Mg3Al (space group Pm-3m, #221) / PET-OMat-S (machine-learned potential) / conventional cell volume (4 atoms): 84.08 Å³
InCu3O2 (space group Cmce, #64) / GGA-PBEsol / conventional cell volume (Z = 4): 372.6 Å³
CoPt4Zn (space group P4/mmm, #123) / GGA-PBEsol / unit cell volume: 83.85 Å³ / number of formula units Z: 1 / volume per atom: 13.98 Å³
CaPtNiGe2 (space group F222, #22) / r²SCAN / unit cell volume: 353.1 Å³ / number of formula units Z: 4
ScAl2N3 (space group Immm, #71) / LDA / volume of the unit cell (12 atoms): 109.9 Å³
GaAlNAs (space group P-6m2, #187) / PET-OMAD-S (machine-learned potential) / volume of the conventional unit cell (4 atoms): 66.68 Å³
Ta3W13 (space group Amm2, #38) / r²SCAN / unit cell volume: 518.7 Å³ / number of atoms in the cell: 32
Sn3Te2Se (space group R32, #155) / GGA-PBEsol / unit-cell volume (hexagonal axes): 524.5 Å³ / number of atoms in the cell: 18 / volume per atom: 29.14 Å³